Simulation summary

Crystal & Symmetry & System & Functional & Result & lab value \\
\hline
Lu2Co3Ir & P63/mmc & no spin & r2SCAN meta-GGA & calculated density 13.50 g/cc; atomization energy per atom 5.32 eV atom⁻¹; DOS at E_F 0.488 per eV per atom & - \\
CsSb & P2₁2₁2₁, #19 & - & r2SCAN+rVV10 & calculated density 4.57 g/cc; energy relative to competing phases -36 meV atom⁻¹; atomization energy per atom 2.41 eV atom⁻¹ & density = 4.58 g/cm³ (X-ray) \\
Ga₂LiO₆Sb & Pmn2₁, #31 & - & r2SCAN meta-GGA & calculated density 5.85 g/cc; energy relative to competing phases 34 meV atom⁻¹; atomization energy per atom 4.63 eV atom⁻¹ & - \\
YPdP & P63/mmc & - & r2SCAN meta-GGA & calculated density 6.66 g/cc; energy relative to competing phases 7 meV atom⁻¹; atomization energy per atom 5.25 eV atom⁻¹; DOS at E_F 0.33 per eV per atom & - \\
As₄GeTe₇ & P3̄m1, #164 & - & rev-vdW-DF2 & calculated density 6.28 g/cc; energy relative to competing phases 3 meV atom⁻¹ & - \\
zinc-blende CSi & - & - & r2SCAN meta-GGA & calculated density 3.22 g/cc; energy relative to competing phases -299 meV atom⁻¹; atomization energy per atom 6.44 eV atom⁻¹ & density = 3.21 g/cm³ (β (3C), 293 K), cohesive energy = 6.15 eV per atom (zincblende) \\
ClLi₃NNi & Imm2, #44 & - & r2SCAN meta-GGA & calculated density 2.21 g/cc; energy relative to competing phases 40 meV atom⁻¹; atomization energy per atom 3.50 eV atom⁻¹; DOS at E_F 0.19 per eV per atom & - \\
FeGeO₆Ra₂ & P2₁, #4 & - & r2SCAN meta-GGA & calculated density 6.24 g/cc; energy relative to competing phases 59 meV atom⁻¹; atomization energy per atom 5.10 eV atom⁻¹ & - \\
Bi2ScS4Cl & C2/m & - & r2SCAN+D3 & calculated density 5.69 g/cc; energy relative to competing phases 11 meV atom⁻¹ & - \\
Li2Si2O5 & Ccc2 & - & GGA-PBE & calculated density 2.37 g/cc; energy relative to competing phases -3 meV atom⁻¹; atomization energy per atom 5.73 eV atom⁻¹ & density = 2.454 g/cm³ (orthorhombic) \\
BaMg2Au4Si2 & P4/mmm & - & GGA-PBEsol & calculated density 9.88 g/cc; DOS at E_F 0.30 per eV per atom & - \\
rock-salt CPa & - & - & r2SCAN meta-GGA & calculated density 12.27 g/cc; energy relative to competing phases -52 meV atom⁻¹; atomization energy per atom 7.57 eV atom⁻¹; DOS at E_F 0.77 per eV per atom & - \\
Cs2Cu3Zn3Se6 & R32 & - & r2SCAN+rVV10 & calculated density 5.62 g/cc; energy relative to competing phases 38 meV atom⁻¹; atomization energy per atom 3.27 eV atom⁻¹; DOS at E_F 0.43 per eV per atom & - \\
SbTe₂Tl & R3̄m, #166 & - & r2SCAN meta-GGA & calculated density 7.05 g/cc; energy relative to competing phases -24 meV atom⁻¹; atomization energy per atom 2.54 eV atom⁻¹ & density = 7.26 g/cm³ \\
F₆Rb₃Y & P2₁/c, #14 & - & r2SCAN meta-GGA & calculated density 3.66 g/cc; atomization energy per atom 4.73 eV atom⁻¹ & - \\
LiMg₂Pd & Fm3̄m, #225 & - & GGA-PBE & calculated density 3.93 g/cc; energy relative to competing phases -68 meV atom⁻¹; atomization energy per atom 2.55 eV atom⁻¹; DOS at E_F 0.40 per eV per atom & - \\
Ge₂Te₃Tl₂ & C2, #5 & - & r2SCAN+rVV10 & calculated density 6.92 g/cc; atomization energy per atom 3.01 eV atom⁻¹ & - \\
LiMg₂PS & R3m, #160 & - & r2SCAN meta-GGA & calculated density 1.94 g/cc & - \\
AlAsTe₂Zn₂ & P3m1, #156 & - & r2SCAN+rVV10 & calculated density 5.16 g/cc; energy relative to competing phases 43 meV atom⁻¹; atomization energy per atom 3.05 eV atom⁻¹ & - \\
KS₄Ta₂ & Pmm2, #25 & - & r2SCAN+rVV10 & calculated density 5.69 g/cc; energy relative to competing phases -6 meV atom⁻¹; atomization energy per atom 5.67 eV atom⁻¹; DOS at E_F 0.31 per eV per atom & - \\
F₇O₂P₃ & P1, #1 & - & r2SCAN+D4 & calculated density 2.25 g/cc; energy relative to competing phases 58 meV atom⁻¹ & - \\
AsOsP & Pmn2₁, #31 & - & vdW-DF3-opt2 & calculated density 10.25 g/cc; energy relative to competing phases 4 meV atom⁻¹ & - \\
Ba₂Bi₂Pt & Immm, #71 & - & GGA-PBEsol & calculated density 8.92 g/cc; DOS at E_F 0.31 per eV per atom & - \\
Na2HfF6 & P-31m & - & r2SCAN meta-GGA & calculated density 4.56 g/cc; energy relative to competing phases 11 meV atom⁻¹; atomization energy per atom 5.18 eV atom⁻¹ & - \\
Ag₃Cl₁₀Co₂ & R3̄, #148 & - & r2SCAN+U & calculated density 2.94 g/cc; energy relative to competing phases 110 meV atom⁻¹ & - \\
FFeO & P6̄m2, #187 & - & r2SCAN+U & calculated density 4.08 g/cc; energy relative to competing phases 95 meV atom⁻¹ & FFeO (rutile, P42/mnm): density = 4.55 g/cm³ (single crystal, X-ray density, X-ray cell) \\
BNaO₂ & R3̄c, #167 & - & r2SCAN meta-GGA & calculated density 2.54 g/cc; atomization energy per atom 5.67 eV atom⁻¹ & density = 2464 kg/m³ (298 K) \\
La₂MnO₆V & P2₁/c, #14 & - & r2SCAN meta-GGA & calculated density 6.46 g/cc; energy relative to competing phases 18 meV atom⁻¹; atomization energy per atom 6.41 eV atom⁻¹ & - \\
Na2SO4 & C2 & - & r2SCAN meta-GGA & calculated density 2.40 g/cc; atomization energy per atom 4.24 eV atom⁻¹ & Na2SO4 (Fddd): density = 2.68 g/cm³ (anhydrous), cohesive energy = 687.7 kcal/mol (standard atomization enthalpy) \\
HgTi & P4/mmm, #123 & - & r2SCAN meta-GGA & calculated density 11.09 g/cc; energy relative to competing phases -31 meV atom⁻¹; atomization energy per atom 2.70 eV atom⁻¹; DOS at E_F 0.67 per eV per atom & - \\
TbLuCF2 & P3m1 & - & GGA-PBEsol & calculated density 9.08 g/cc & - \\
KLa₂NiO₅ & P2₁/c, #14 & - & r2SCAN+U & calculated density 5.62 g/cc; energy relative to competing phases 45 meV atom⁻¹ & - \\